Computed values

HSE06 predicts that La<sub>2</sub>TeSeF<sub>2</sub> in Amm2, orthorhombic has a conventional cell volume (12 atoms) of 272.4 Å³ and a volume per atom of 22.70 Å³.
PBE+D3(BJ) gives Ga<sub>2</sub>AlInPAs<sub>3</sub> in Pm, monoclinic a unit-cell volume of 188.7 Å³, a number of formula units Z of 1 and a volume per atom of 23.59 Å³.
PBE predicts that Cd<sub>8</sub>TeSe<sub>7</sub> in P3m1, trigonal has a unit cell volume (16 atoms) of 488.3 Å³ and a volume per atom of 30.52 Å³.
r²SCAN+U predicts that FeZn<sub>3</sub>O<sub>4</sub> in Cm, monoclinic has a unit cell volume of 191.5 Å³ and a number of atoms in the cell of 16.
EAM (force field) gives Zr3Ag5 in P4/mmm (remark: doubtful: it relaxed to a cell whose proportions differ from the given one's by over 8%) a cell volume of 157.8 Å³, a number of formula units Z of 1 and a volume per atom of 19.72 Å³.
r²SCAN predicts that GaInMgTe<sub>4</sub> in I-4, tetragonal has a cell volume (Z = 2) of 477.5 Å³ and a volume per atom of 34.11 Å³.
LDA predicts that Ir<sub>2</sub>PtCoSi<sub>4</sub> in Pm, monoclinic has a cell volume (8 atoms) of 107.3 Å³.
r²SCAN+rVV10 gives TlInSe2 in C2/c a cell volume V of 1921 Å³ and a number of formula units Z of 16.
PBEsol predicts that Pd<sub>2</sub>PtHf in I4/mmm, tetragonal has a unit cell volume (8 atoms) of 125.6 Å³.
PET-OMAD-S (machine-learned potential) gives wurtzite GaAs in P63mc a cell volume V (Z = 2) of 90.86 Å³.
HSE06 predicts that CoBaNaH<sub>6</sub> in F-43m, cubic has a volume of the unit cell (36 atoms) of 432.3 Å³.
LDA gives PdSi in Pm-3m, cubic a conventional cell volume (Z = 1) of 27.27 Å³.